First-principles data

formula	space group	method	result
K<sub>3</sub>YAs<sub>2</sub>S<sub>8</sub>	C2/c	r2SCAN+rVV10	S 3p orbital occupancy per atom 4.7; occupied S 3p band center relative to the valence band maximum -1.94 eV
Mg<sub>3</sub>NiAl<sub>3</sub>Ge<sub>2</sub>	P-62m	r²SCAN	Ge 4p orbital occupancy per atom 3.7; centroid of the occupied Ge 4p PDOS (E<sub>F</sub> = 0) -2.99 eV
FeNi	P-6m2	r²SCAN	Fe 3d orbital occupancy per atom 6.8; centroid of the occupied Fe 3d PDOS (E<sub>F</sub> = 0) -2.67 eV; Ni 3d orbital occupancy per atom 8.8; centroid of the occupied Ni 3d PDOS (E<sub>F</sub> = 0) -2.31 eV
TiBO<sub>3</sub>	C2/c	r2SCAN+U	Ti 3d orbital occupancy per atom 2.0; occupied Ti 3d band center relative to the valence band maximum -3.17 eV; B 2p orbital occupancy per atom 1.0; occupied B 2p band center relative to the valence band maximum -7.10 eV; O 2p orbital occupancy per atom 5.0; occupied O 2p band center relative to the valence band maximum -5.38 eV
NiPdGa	P4/nmm	r²SCAN	Ni 3d orbital occupancy per atom 8.9; centroid of the occupied Ni 3d PDOS (E<sub>F</sub> = 0) -1.54 eV; Pd 4d orbital occupancy per atom 9.3; centroid of the occupied Pd 4d PDOS (E<sub>F</sub> = 0) -3.06 eV; Ga 4s orbital occupancy per atom 1.2; centroid of the occupied Ga 4s PDOS (E<sub>F</sub> = 0) -7.19 eV
AcIO<sub>5</sub>	C2/c	r²SCAN	Ac 6d orbital occupancy per atom 1.0; occupied Ac 6d band center relative to the valence band maximum -2.96 eV; Ac 5f orbital occupancy per atom 0.4; occupied Ac 5f band center relative to the valence band maximum -2.24 eV; I 5p orbital occupancy per atom 1.4; occupied I 5p band center relative to the valence band maximum -6.16 eV
GeVSe4	P2/m	r2SCAN+rVV10	Ge 4s orbital occupancy per atom 1.4; centroid of the occupied Ge 4s PDOS (E<sub>F</sub> = 0) -8.77 eV; Ge 4p orbital occupancy per atom 2.2; V 3d orbital occupancy per atom 3.7; centroid of the occupied V 3d PDOS (E<sub>F</sub> = 0) -1.96 eV; Se 4p orbital occupancy per atom 4.4
KBaBi	P63/mmc	r2SCAN+rVV10	Bi 6p orbital occupancy per atom 4.9; occupied Bi 6p band center relative to the valence band maximum -1.50 eV
Mg<sub>3</sub>PN	Pnma	r²SCAN	P 3p orbital occupancy per atom 5.0; occupied P 3p band center relative to the valence band maximum -2.07 eV; N 2p orbital occupancy per atom 5.1; occupied N 2p band center relative to the valence band maximum -2.71 eV
Ba2HoReO6	Fm-3m	r²SCAN	Ba 5p orbital occupancy per atom 5.9; centroid of the occupied Ba 5p PDOS (E<sub>F</sub> = 0) -13.17 eV; Ho 5d orbital occupancy per atom 1.4; centroid of the occupied Ho 5d PDOS (E<sub>F</sub> = 0) -4.77 eV; Re 5d orbital occupancy per atom 4.3; centroid of the occupied Re 5d PDOS (E<sub>F</sub> = 0) -4.99 eV
C9H18N4O6	P1	r2SCAN+rVV10	N 2p orbital occupancy per atom 4.0; occupied N 2p band center relative to the valence band maximum -5.46 eV
Sr<sub>2</sub>YPd<sub>4</sub>Sb<sub>3</sub>	P-4m2	r²SCAN	Sb 5p orbital occupancy per atom 3.9; centroid of the occupied Sb 5p PDOS (E<sub>F</sub> = 0) -3.17 eV
Cs<sub>2</sub>KIn<sub>3</sub>F<sub>12</sub>	R-3m	r²SCAN	In 5p orbital occupancy per atom 0.5; occupied In 5p band center relative to the valence band maximum -2.43 eV; F 2p orbital occupancy per atom 5.7; occupied F 2p band center relative to the valence band maximum -1.15 eV
Ti3Pd4Sb4	Pm	r²SCAN	Sb 5p orbital occupancy per atom 3.6; centroid of the occupied Sb 5p PDOS (E<sub>F</sub> = 0) -3.65 eV
C<sub>31</sub>H<sub>24</sub>N<sub>9</sub>O	P1	r2SCAN+rVV10	C 2p orbital occupancy per atom 2.6; occupied C 2p band center relative to the valence band maximum -5.89 eV; H 1s orbital occupancy per atom 0.7; occupied H 1s band center relative to the valence band maximum -6.22 eV; O 2p orbital occupancy per atom 4.2; occupied O 2p band center relative to the valence band maximum -4.20 eV
RbNaReH<sub>9</sub>	Pnma	r²SCAN	Rb 4p orbital occupancy per atom 6.0; occupied Rb 4p band center relative to the valence band maximum -8.38 eV; Re 5d orbital occupancy per atom 6.1; occupied Re 5d band center relative to the valence band maximum -1.17 eV; H 1s orbital occupancy per atom 1.2; occupied H 1s band center relative to the valence band maximum -1.19 eV
Ba<sub>4</sub>RhPt	P2<sub>1</sub>/c	r²SCAN	Ba 5p orbital occupancy per atom 6.0; centroid of the occupied Ba 5p PDOS (E<sub>F</sub> = 0) -13.84 eV; Rh 4d orbital occupancy per atom 9.1; centroid of the occupied Rh 4d PDOS (E<sub>F</sub> = 0) -1.47 eV; Pt 5d orbital occupancy per atom 9.5; centroid of the occupied Pt 5d PDOS (E<sub>F</sub> = 0) -2.72 eV
C<sub>5</sub>H<sub>9</sub>NOS	P2<sub>1</sub>/c	r2SCAN+rVV10	C 2p orbital occupancy per atom 2.7; occupied C 2p band center relative to the valence band maximum -4.82 eV; H 1s orbital occupancy per atom 0.6; occupied H 1s band center relative to the valence band maximum -4.83 eV; O 2p orbital occupancy per atom 4.2; occupied O 2p band center relative to the valence band maximum -4.77 eV
Sc<sub>5</sub>Pt<sub>2</sub>As	I4/mcm	r²SCAN	As 4p orbital occupancy per atom 4.1; centroid of the occupied As 4p PDOS (E<sub>F</sub> = 0) -3.48 eV
BaAg<sub>2</sub>Hg<sub>2</sub>O<sub>4</sub>	P4/nbm	r²SCAN	Ag 4d orbital occupancy per atom 9.7; occupied Ag 4d band center relative to the valence band maximum -3.12 eV; Ba 5p orbital occupancy per atom 5.9; occupied Ba 5p band center relative to the valence band maximum -11.17 eV; Hg 5d orbital occupancy per atom 9.6; occupied Hg 5d band center relative to the valence band maximum -6.62 eV
Mn<sub>3</sub>FeAsP<sub>3</sub>	Pm	r²SCAN	As 4p orbital occupancy per atom 3.6; centroid of the occupied As 4p PDOS (E<sub>F</sub> = 0) -4.60 eV; P 3p orbital occupancy per atom 3.7; centroid of the occupied P 3p PDOS (E<sub>F</sub> = 0) -4.71 eV
SbSCl	Pnma	r2SCAN+rVV10	Sb 5s orbital occupancy per atom 1.9; occupied Sb 5s band center relative to the valence band maximum -7.72 eV; Sb 5p orbital occupancy per atom 2.2; S 3p orbital occupancy per atom 4.5; occupied S 3p band center relative to the valence band maximum -2.60 eV; Cl 3p orbital occupancy per atom 5.5
Tl<sub>2</sub>PbHgCl<sub>4</sub>	C2/m	r2SCAN+rVV10	Hg 5d orbital occupancy per atom 10; occupied Hg 5d band center relative to the valence band maximum -5.32 eV; Cl 3p orbital occupancy per atom 5.5; occupied Cl 3p band center relative to the valence band maximum -2.71 eV
Cs<sub>4</sub>AgIBr<sub>2</sub>	P2/m	r2SCAN+rVV10	Br 4p orbital occupancy per atom 5.8; occupied Br 4p band center relative to the valence band maximum -2.74 eV
Ta<sub>3</sub>VW	C2/m	r²SCAN	Ta 5d orbital occupancy per atom 4.0; centroid of the occupied Ta 5d PDOS (E<sub>F</sub> = 0) -1.99 eV; V 3d orbital occupancy per atom 3.8; centroid of the occupied V 3d PDOS (E<sub>F</sub> = 0) -1.40 eV; W 5d orbital occupancy per atom 5.1; centroid of the occupied W 5d PDOS (E<sub>F</sub> = 0) -2.06 eV
C6H18O6OsP3S6	C2/c	r2SCAN+rVV10	P 3p orbital occupancy per atom 1.3; occupied P 3p band center relative to the valence band maximum -6.77 eV; O 2p orbital occupancy per atom 4.3; occupied O 2p band center relative to the valence band maximum -6.05 eV; S 3p orbital occupancy per atom 4.5; occupied S 3p band center relative to the valence band maximum -3.45 eV
BaFeP<sub>2</sub>O<sub>7</sub>	P2<sub>1</sub>/c	r2SCAN+U	Ba 5p orbital occupancy per atom 5.9; occupied Ba 5p band center relative to the valence band maximum -11.44 eV; Fe 3d orbital occupancy per atom 6.2; occupied Fe 3d band center relative to the valence band maximum -3.26 eV; P 3p orbital occupancy per atom 1.1; occupied P 3p band center relative to the valence band maximum -6.68 eV
Rb<sub>4</sub>CuHg<sub>3</sub>F<sub>12</sub>	I4/mmm	r2SCAN+U	F 2p orbital occupancy per atom 5.7; occupied F 2p band center relative to the valence band maximum -3.20 eV
Eu<sub>2</sub>H<sub>3</sub>Cl	P-3m1	r²SCAN	Eu 5d orbital occupancy per atom 1.3; occupied Eu 5d band center relative to the valence band maximum -5.23 eV; Eu 4f orbital occupancy per atom 6.9; occupied Eu 4f band center relative to the valence band maximum -0.90 eV; H 1s orbital occupancy per atom 1.1; occupied H 1s band center relative to the valence band maximum -5.01 eV
Mn<sub>3</sub>PaO<sub>6</sub>	P1	r2SCAN+U	Mn 3d orbital occupancy per atom 5.1; occupied Mn 3d band center relative to the valence band maximum -2.92 eV; Pa 6d orbital occupancy per atom 1.6; occupied Pa 6d band center relative to the valence band maximum -4.62 eV; Pa 5f orbital occupancy per atom 1.5; occupied Pa 5f band center relative to the valence band maximum -2.85 eV
TiTe<sub>2</sub>	R-3m	r2SCAN+rVV10	Ti 3d orbital occupancy per atom 2.8; centroid of the occupied Ti 3d PDOS (E<sub>F</sub> = 0) -2.39 eV; Te 5s orbital occupancy per atom 1.8; centroid of the occupied Te 5s PDOS (E<sub>F</sub> = 0) -11.17 eV; Te 5p orbital occupancy per atom 4.4; centroid of the occupied Te 5p PDOS (E<sub>F</sub> = 0) -2.76 eV
NiMnAsO<sub>6</sub>	P-31c	r2SCAN+U	As 4p orbital occupancy per atom 1.1; centroid of the occupied As 4p PDOS (E<sub>F</sub> = 0) -5.91 eV; O 2p orbital occupancy per atom 4.9; centroid of the occupied O 2p PDOS (E<sub>F</sub> = 0) -3.27 eV